Computed values

Within SOGGA11-X, Hg₂STe in P4̄m2 is found to have a volume of 31.3 Å³/atom.

AgNa₂SbBr₆ in R3 was studied in r²SCAN, where its lattice constant a equals 7.292 Å and its lattice constant c equals 19.63 Å.

Fr2LiGaF6 in P-3m1 was studied in r²SCAN, where its field gradient Vzz (Ga) equals -1.93 ×10²¹ V/m², its field gradient's asymmetry (Ga) equals 0.00, its quadrupole coupling size (Ga) equals 7.96 MHz, its highest NQR line (Ga) equals 3.98 MHz, its field gradient Vzz (F) equals 7.94 ×10²¹ V/m² and its field gradient's asymmetry (F) equals 0.25.

Within r²SCAN, Mo₃Ta₄ in I4/mmm is found to have a permittivity at 633 nm (ε1) of 1.8 and a permittivity at 633 nm (ε2) of 23.